First-principles data

According to r2SCAN+rVV10, monoclinic AgNaKSb (No. 11) has an effective mass of electrons of 0.33 m_0. According to r2SCAN+U, cerium zirconate pyrochlore has an effective mass of electrons of 8.30 m_0. According to HSE06 hybrid DFT, triclinic C12H9F3N2Si (No. 2) has a calculated minimum direct band gap of 2.52 eV and a calculated band gap with SOC of 2.40 eV. According to DFT (PBEsol), tetragonal InCr2 (No. 139) has a lowest zone-center optical phonon frequency (negative if imaginary) of 164.3 cm^-1. According to r2SCAN meta-GGA, Mg2ZnAl3 (Cm) has a 450 nm reflectance of 79 %, a 550 nm reflectance of 76 %, a 633 nm reflectance of 71 % and a 650 nm reflectance of 70 %. According to r2SCAN + spin-orbit coupling, CsSbClF3 (I-42m) has a valence-band spin splitting Δv of 0.00 meV, a conduction band spin-splitting energy of 5 meV and a linear spin-splitting coefficient of the conduction band of 0.13 eV Å. At the r2SCAN+rVV10 with HSE06 band edges level, Gd_Ga in tetragonal AlGaSb2 (No. 115) (under the most favorable growth conditions for the defect) shows a defect formation energy at the valence band maximum (q = +2) of 2.77 eV, a defect formation energy at the valence band maximum (q = +1) of 2.46 eV and a defect formation energy at the valence band maximum (q = 0) of 2.23 eV. At the r2SCAN meta-GGA level, a (010)-oriented orthorhombic WCo2N3 surface (No. 36) shows a surface energy of 1.2 J m⁻². At the r2SCAN shifted to the HSE06 gap level, rhombohedral CuLi4H5 (No. 166) shows an ordinary index no at 589 nm (E ⊥ c) of 3.48 and a c-axis refractive index at 589 nm of 2.94. According to r2SCAN meta-GGA, tetragonal Al2BeS4 (No. 121) has a 298 K rms displacement ⟨u_c²⟩^(1/2) of beryllium atoms of 0.094 angstrom, a Be RMS displacement ⊥ c at 298 K of 0.100 angstrom, a 298 K rms displacement ⟨u_c²⟩^(1/2) of aluminum atoms of 0.091 angstrom, an Al RMS displacement ⊥ c at 298 K of 0.084 angstrom, a 298 K rms displacement ⟨u_c²⟩^(1/2) of sulfur atoms of 0.088 angstrom and a S RMS displacement ⊥ c at 298 K of 0.089 angstrom. At the r2SCAN meta-GGA level, a Tl/β-Ga2O3(-201) Schottky junction shows an interfacial energy σ of 1.00 J m⁻². At the the study of a defect in HSE06 (with r2SCAN+rVV10's lattice and size correction) level, H_i in monoclinic Se6S (No. 5) shows a depth of the defect donor level from the conduction band edge (HSE06 hybrid functional) of 1.11 eV, an EA − E_VBM of the defect (HSE06) of 0.80 eV, a depth of the deepest CTL from the closest band edge (HSE06 hybrid functional) of 0.80 eV and a HSE06 defect formation energy of interstitial hydrogen in the +1 charge state (Fermi level at the VBM, H2 gas reservoir) of 0.91 eV. According to r2SCAN+U, EuMn7O12 (Im-3) has a 2p-projected electron count per O site in the occupied bands of 5.0 and a DOS-weighted average of E − EF over occupied O 2p states of -4.50 eV. At the r2SCAN+rVV10 level, V_Te[0] in monoclinic Y3NTe3 (No. 14) (in the tellurium-rich limit, 4e position at fractional coordinates 0.01, 0.23, 0.69) shows an energy of formation of 4.0 eV. At the WC level, rutile hafnium oxide ((001) plane strained biaxially by +1%) shows a calculated direct band gap of 3.857 eV. In the lab, unstrained HfO2 (phase not stated) shows a smallest direct gap of 5.9 eV. According to HSE06 hybrid DFT, interstitial As in LaAsO4 (I41/a) has a (4+/5+) CTL above the VBM of 1.10 eV, a (4+/5+) CTL below the CBM of 5.18 eV, a (3+/4+) CTL above the VBM of 1.16 eV, a (3+/4+) CTL below the CBM of 5.11 eV, a (+/3+) CTL above the VBM of 2.87 eV and a (+/3+) CTL below the CBM of 3.41 eV. At the MACE-MPA-0 (machine-learned potential) level, K2BeO2 (I4/mmm) shows a cell volume per atom of 19 Å3/atom. At the r2SCAN+rVV10 level, HfN(100) deposited on Cu(100), coincidence cell 3 shows a work of separation of 2.42 J m⁻², a minimum distance across the interface d_min of 2.21 angstrom and a contact potential difference (CPD) of -2.41 eV. At the r2SCAN meta-GGA level, orthorhombic Al4Ir3Mn (No. 47) shows a DOS at EF with SOC of 0.32 per eV per atom and an E_coh (SOC) of 5.41 eV/atom. According to r2SCAN meta-GGA, a (100)-oriented τ-Co23B6 surface (terminated by 2 Co over B and, on the other side, terminated by B over 4 Co) has an average surface energy of the two slab faces of 2.71 J m⁻² and an azimuthally averaged mean surface stress (tensile > 0) of 1.0 N/m. According to r2SCAN meta-GGA, orthorhombic Ga2ZnSrSi (No. 44) has an abs(CQ) for Zn of 9.72 MHz, a highest nuclear quadrupole resonance frequency of zinc of 2.89 MHz, a principal component of the electric field gradient at the silicon site of -1.68 ×10²¹ V/m² and an asymmetry parameter of the electric field gradient at Si of 0.79. According to HSE06 hybrid DFT, 2H-vanadium ditelluride has a DOS within ~0.2 eV of EF of 0.266 states/eV per atom, a degree of spin polarisation around EF of 51.88 % and a largest local magnetic moment (spin contribution) of 1.509 Bohr magnetons. At the r2SCAN+U level, trigonal ScCoAgF6 (No. 163) shows a single-crystal elastic constant C11 of 105 GPa, a single-crystal elastic constant C12 of 66.1 GPa, a single-crystal elastic constant C13 of 40.0 GPa, a single-crystal elastic constant C33 of 42.8 GPa, a single-crystal elastic constant C44 of 13.8 GPa and a single-crystal elastic constant C15 of 4.8 GPa. At the r2SCAN shifted to the HSE06 gap level, rhombohedral Ta6InCl18 (No. 148) shows a n∞ of 2.35, an ε∞ of 5.52, an index of refraction at 589 nm of 2.32 and a birefringence Δn at long wavelengths of 0.002. According to r2SCAN meta-GGA, a (110)-oriented L12 Ni3Mn surface (terminated by a half-occupied layer of Ni over MnNi) has a mean of the two principal surface stresses (tension positive) of 1.4 N/m. According to r2SCAN meta-GGA, rhombohedral GaPd3Sc4 (No. 166) has a Sc 3d projected DOS at the Fermi level (states/eV per Sc atom) of 0.63, a Pd 4d projected DOS at the Fermi level (states/eV per Pd atom) of 0.19, a Ga 4s projected DOS at the Fermi level (states/eV per Ga atom) of 0.023 and a Ga 4p projected DOS at the Fermi level (states/eV per Ga atom) of 0.26. According to r2SCAN meta-GGA, orthorhombic CuY2Ge4 (No. 38) has a plasma energy ħω_p of 4.01 eV, a vF,rms of 6.69 ×10⁵ m/s, a bulk resistivity × electron mean free path of 22.7 ×10⁻¹⁶ Ω m², a min. plasma freq. of 2.33 eV, a highest plasma frequency ωp in any direction of 4.82 eV and a ρλ along the most favorable axis of 16.6 ×10⁻¹⁶ Ω m². At the r2SCAN meta-GGA level, Ba5Ga3 (I4/mcm) shows a magnetization of 0.028 T and a spin polarization at EF of 73 %. According to r2SCAN + spin-orbit coupling, AgCuS (Cmcm) (remark: The undoped crystal's own electrons and holes change the coefficient by 10 μV/K or more up to 10¹⁹ per cm³ at 600 K and up to 10²⁰ at 900 K, and the second set's often at heavier doping and lower temperature too. Those values, of which some even have their sign reversed, hang on the gap, and on giving electrons and holes the same relaxation time. r2SCAN usually makes a gap too narrow. HSE06 gives these bands a gap of 1.03 eV) has an intrinsic Seebeck coefficient along the c axis at 300 K of -634 μV/K, an intrinsic Seebeck coefficient along the c axis at 600 K of -446 μV/K and an intrinsic Seebeck coefficient along the c axis at 900 K of -379 μV/K. At the MACE-MPA-0 (machine-learned potential) level, the (110) surface of SrMg4 (I4/m) (5.1 Å film) shows a surface energy of 0.6 J m⁻². At the r2SCAN + spin-orbit coupling level, monoclinic MoLaN3 (No. 11) shows a valence-band spin splitting Δv of 0.00 meV, a VB spin-splitting coefficient α of 0.00 eV Å, a conduction band spin-splitting energy of 0.00 meV and a linear spin-splitting coefficient of the conduction band of 0.00 eV Å. At the r2SCAN+rVV10 level, orthorhombic AgIrHf (No. 63) shows a heat of formation of -0.5 eV/atom.